| Compound | Symmetry | Functional | Result |
|---|---|---|---|
| CoCu3Ni4 | P4/mmm | r2SCAN | conventional cell volume 86.92 Å³; number of formula units Z 1 |
| Hg8Sb3O4F15 | P-1 | r2SCAN | conventional cell volume (Z = 1) 573.3 Å³ |
| orthorhombic V3CN2 | Immm | BEEF-vdW | conventional cell volume (Z = 2) 106.7 Å³ |
| CsCl-type ScRu | - | LDA | conventional cell volume (2 atoms) 30.79 Å³; volume per atom 15.40 Å³ |